Co2TiIn (space group P4/mmm) by r²SCAN → average QTAIM charge of Co -0.75 e, average QTAIM charge of Ti 1.36 e, average QTAIM charge of In 0.13 e
Ca2HfO4 (space group #55) by r²SCAN → average QTAIM charge of Ca 1.56 e, average QTAIM charge of Hf 2.67 e, average QTAIM charge of O -1.45 e
Ti4Mn3Al (space group #123) by r²SCAN → average QTAIM charge of Ti 1.09 e, average QTAIM charge of Mn -1.19 e, average QTAIM charge of Al -0.78 e
NH4InI4 (space group #88) by r2SCAN+rVV10 → average QTAIM charge of N -1.14 e, average QTAIM charge of H 0.48 e, average QTAIM charge of In 1.19 e, average QTAIM charge of I -0.49 e